DFT results

Bi2MgSe4 in R-3m, Al on Mg's site by HSE06 -> ε(+/0) − Ev 1.20 eV, Ec − ε(+/0) 0.00 eV
cubic Ir(100) on cation-ordered rock-salt Li₃NbO₄(100) by r2SCAN+rVV10 with HSE06 band edges (remark: this method failed a lab check: a barrier's change between two metals on one substrate) -> n-type Schottky barrier height 1.97 eV, p-type Schottky barrier height 3.51 eV
Ga₆HfSc in P4/mmm, neutral scandium on the gallium site (ScGa) (next to 8 Ga and 4 Hf), 32-atom supercell, referenced to the pure elements by r2SCAN (remark: doubtful) -> defect formation enthalpy ΔHf -0.3 eV
Bi₃LaZr in Pbcm by r2SCAN+rVV10 -> E_f -0.7 eV per atom
Cd5GeBr12 in C2/m by r2SCAN+rVV10 shifted to the HSE06 gap -> RI (long-wavelength limit) 2.08, high-frequency dielectric constant ε∞ 4.32, optical constant n at 589 nm 2.15, long-wavelength birefringence 0.043, birefringence (λ = 589 nm) 0.048, Abbe number 20
Ba₄Pd in I4/mmm by r2SCAN+rVV10 -> number of electrons outside the atoms per formula unit 0.13
BaBiK in F-43m by AM05 (remark: doubtful) -> ε∞ (isotropic average) 6.815, n∞ (orientational average) 2.611
tetragonal SnO(001)/orthorhombic FeP₂(101) heterojunction by r2SCAN+rVV10 with HSE06 band edges -> VBO (SnO − FeP₂) 0.15 eV, CBO (SnO − FeP₂) -1.22 eV